DFT results

## Li<sub>5</sub>EuGe<sub>2</sub> [R-3m, No. 166]
r²SCAN+rVV10 results
remark: the magnetic order is undecided
maximum local magnetic moment: 6.72 μ_B
spontaneous magnetization: 0.00 T
absolute spin polarisation at the Fermi level: 0.0 %
energy advantage of parallel spin alignment over the best alternative arrangement: -1 meV per magnetic atom

## AcN [Fm-3m, No. 225]
r²SCAN results
crystallographic density D<sub>x</sub>: 9.45 g/cc
E<sub>coh</sub>: 5.45 eV per atom

## MnPt(CN)3 [C2/m]
GGA-PBEsol results
volume per atom: 14.6 Å^3/atom

## KSnGeH [P3m1], temperature: 300, bands: hse06, carriers: electrons, doping: 19
phonons at Γ and the response to a field (r²SCAN) results
relative permittivity ε<sub>r</sub> (static, AMSET input): 11.9
effective polar phonon energy: 23 meV

## Tl<sub>4</sub>ZnCl<sub>6</sub> [R-3c, No. 167]
r²SCAN results
computed E<sub>g</sub>^dir: 3.67 eV
computed band gap including spin-orbit coupling: 3.32 eV

## Li<sub>4</sub>WO<sub>5</sub> [P-1, No. 2]
r²SCAN results
net spin moment: 0.00 μB per atom

## WNi3 [Pmmn]
r²SCAN results
crystallographic density D<sub>x</sub>: 12.91 g/cc
E<sub>hull</sub> (compound itself excluded from the hull): -10 meV/atom
E<sub>coh</sub>: 5.55 eV per atom
DOS at E<sub>F</sub>: 0.63 per eV per atom

## HfSn<sub>3</sub>S<sub>4</sub>Se<sub>4</sub> [Pm, No. 6], 2D slab, 1 monolayer
PET-OMat-S+D3(BJ) (machine-learned potential) results
energy of cleavage: 0.33 J m⁻²

## Sr<sub>2</sub>BiTaO<sub>6</sub> [Pmm2, No. 25]
r²SCAN+rVV10 results
remark: doubtful: it includes the strain energy of another functional's geometry
E<sub>form</sub>: -2.68 eV per atom

## Ba<sub>5</sub>GeO<sub>3</sub> [C2/c, No. 15], ISPIN = 1
r²SCAN results
computed E<sub>g</sub>^dir: 0.61 eV

## La<sub>2</sub>Mn<sub>2</sub>GaGe<sub>3</sub> [I-4m2, No. 119]
r²SCAN results
crystallographic density D<sub>x</sub>: 6.67 g/cc
E<sub>coh</sub>: 4.31 eV per atom
DOS at E<sub>F</sub>: 0.362 per eV per atom

## ZnTe co-doped with 10^19.1 cm⁻³ P and 10^20.7 cm⁻³ S and grown at 1000 °C with an anion share of 1
VASP (PBEsol) results
log10 p (cm^-3): 19.58
E<sub>A</sub> − E<sub>V</sub>: 0.0447 eV
log10 of the compensating charge density in cm⁻³: 15.18
dopant supersaturation: -0.0166 eV